Calculated properties

Calculations on ZnNiPCl [I-4m2] with PBE yield a cell volume of 273.0 Å³ and a number of formula units Z of 4.